Computed values

We ran DFT (r2SCAN) on PaBe$_{13}$ [Fm$\bar{3}$c, cubic] and found that its optical reflectivity R at 450 nm is 53 %, its optical reflectivity R at 550 nm is 52 %, its optical reflectivity R at 633 nm is 50 % and its optical reflectivity R at 650 nm is 50 %.
We ran DFT (r2SCAN) on Ba$_7$Ru$_4$O$_{15}$Br$_2$ [R$\bar{3}$m, rhombohedral] and found that its optical reflectivity R at 450 nm is 16 %, its optical reflectivity R at 550 nm is 15 %, its optical reflectivity R at 633 nm is 12 % and its optical reflectivity R at 650 nm is 11 %.
When Ca$_4$AgSn$_3$ [P4/mmm, tetragonal] is calculated with DFT (r2SCAN), the optical reflectivity R at 450 nm is 54 %, the optical reflectivity R at 550 nm is 57 %, the optical reflectivity R at 633 nm is 59 % and the optical reflectivity R at 650 nm is 59 %.
We ran DFT (r2SCAN) on Sr$_3$Ga$_9$Al$_2$ [Immm, orthorhombic] and found that its optical reflectivity R at 450 nm is 66 %, its optical reflectivity R at 550 nm is 65 %, its optical reflectivity R at 633 nm is 63 % and its optical reflectivity R at 650 nm is 62 %.
When Mg$_9$Si$_5$ [R$\bar{3}$c, rhombohedral] is calculated with DFT (r2SCAN), the optical reflectivity R at 450 nm is 66 %, the optical reflectivity R at 550 nm is 62 %, the optical reflectivity R at 633 nm is 61 % and the optical reflectivity R at 650 nm is 61 %.
When YCu$_2$ [P6/mmm, hexagonal] is calculated with DFT (r2SCAN), the optical reflectivity R at 450 nm is 41 %, the optical reflectivity R at 550 nm is 73 %, the optical reflectivity R at 633 nm is 79 % and the optical reflectivity R at 650 nm is 79 %.
We ran DFT (r2SCAN) on Zr2Cu2Sn [P4/mbm] and found that its optical reflectivity R at 450 nm is 50 %, its optical reflectivity R at 550 nm is 49 %, its optical reflectivity R at 633 nm is 51 % and its optical reflectivity R at 650 nm is 52 %.
When La2Pt4GaAl [P-3m1] is calculated with DFT (r2SCAN), the optical reflectivity R at 450 nm is 44 %, the optical reflectivity R at 550 nm is 41 %, the optical reflectivity R at 633 nm is 52 % and the optical reflectivity R at 650 nm is 54 %.
We ran DFT (r2SCAN) on τ-Ni$_{20}$AlB$_{14}$ and found that its optical reflectivity R at 450 nm is 44 %, its optical reflectivity R at 550 nm is 52 %, its optical reflectivity R at 633 nm is 56 % and its optical reflectivity R at 650 nm is 56 %.
We ran DFT (r2SCAN) on W2Be17 [R-3m] and found that its optical reflectivity R at 450 nm is 44 %, its optical reflectivity R at 550 nm is 45 %, its optical reflectivity R at 633 nm is 49 % and its optical reflectivity R at 650 nm is 49 %.
We ran DFT (r2SCAN) on Hf2Rh5Ir [Pbam] and found that its optical reflectivity R at 450 nm is 52 %, its optical reflectivity R at 550 nm is 50 %, its optical reflectivity R at 633 nm is 66 % and its optical reflectivity R at 650 nm is 66 %.
We ran DFT (r2SCAN) on La$_2$TiRh$_3$As$_4$ [P$\bar{4}$m2, tetragonal] and found that its optical reflectivity R at 450 nm is 41 %, its optical reflectivity R at 550 nm is 45 %, its optical reflectivity R at 633 nm is 50 % and its optical reflectivity R at 650 nm is 51 %.
When Pd2NiAl [Fm-3m] is calculated with DFT (r2SCAN), the optical reflectivity R at 450 nm is 54 %, the optical reflectivity R at 550 nm is 50 %, the optical reflectivity R at 633 nm is 45 % and the optical reflectivity R at 650 nm is 45 %.
We ran DFT (r2SCAN) on La$_3$Ga$_2$ [P4/mbm, tetragonal] and found that its optical reflectivity R at 450 nm is 55 %, its optical reflectivity R at 550 nm is 56 %, its optical reflectivity R at 633 nm is 56 % and its optical reflectivity R at 650 nm is 57 %.
When LaIr2B2C [I4/mmm] is calculated with DFT (r2SCAN), the optical reflectivity R at 450 nm is 48 %, the optical reflectivity R at 550 nm is 45 %, the optical reflectivity R at 633 nm is 46 % and the optical reflectivity R at 650 nm is 47 %.
When Ca$_2$Au$_3$Bi [Pmm2, orthorhombic] is calculated with DFT (r2SCAN), the optical reflectivity R at 450 nm is 42 %, the optical reflectivity R at 550 nm is 39 %, the optical reflectivity R at 633 nm is 54 % and the optical reflectivity R at 650 nm is 57 %.
When YCu6O8 [Fm-3m] is calculated with DFT (r2SCAN), the optical reflectivity R at 450 nm is 19 %, the optical reflectivity R at 550 nm is 18 %, the optical reflectivity R at 633 nm is 24 % and the optical reflectivity R at 650 nm is 25 %.
We ran DFT (r2SCAN) on Ba$_2$MgPt$_2$ [Immm, orthorhombic] and found that its optical reflectivity R at 450 nm is 40 %, its optical reflectivity R at 550 nm is 41 %, its optical reflectivity R at 633 nm is 49 % and its optical reflectivity R at 650 nm is 51 %.
We ran DFT (r2SCAN) on Ca2Ag3Al [P63/mmc] and found that its optical reflectivity R at 450 nm is 63 %, its optical reflectivity R at 550 nm is 70 %, its optical reflectivity R at 633 nm is 71 % and its optical reflectivity R at 650 nm is 68 %.
We ran DFT (r2SCAN) on TaNi$_9$Ga$_2$ [P4/mmm, tetragonal] and found that its optical reflectivity R at 450 nm is 58 %, its optical reflectivity R at 550 nm is 61 %, its optical reflectivity R at 633 nm is 67 % and its optical reflectivity R at 650 nm is 68 %.
When YRu$_2$B$_2$ [Fddd, orthorhombic] is calculated with DFT (r2SCAN), the optical reflectivity R at 450 nm is 46 %, the optical reflectivity R at 550 nm is 51 %, the optical reflectivity R at 633 nm is 52 % and the optical reflectivity R at 650 nm is 53 %.
We ran DFT (r2SCAN) on Nb$_2$Ni$_4$Zn$_3$ [P$\bar{3}$m1, trigonal] and found that its optical reflectivity R at 450 nm is 55 %, its optical reflectivity R at 550 nm is 53 %, its optical reflectivity R at 633 nm is 54 % and its optical reflectivity R at 650 nm is 54 %.
When VWRh$_6$ [P4/mmm, tetragonal] is calculated with DFT (r2SCAN), the optical reflectivity R at 450 nm is 73 %, the optical reflectivity R at 550 nm is 73 %, the optical reflectivity R at 633 nm is 69 % and the optical reflectivity R at 650 nm is 68 %.
When Sc$_2$Pt$_2$Ga$_3$Si [Cm, monoclinic] is calculated with DFT (r2SCAN), the optical reflectivity R at 450 nm is 50 %, the optical reflectivity R at 550 nm is 52 %, the optical reflectivity R at 633 nm is 53 % and the optical reflectivity R at 650 nm is 53 %.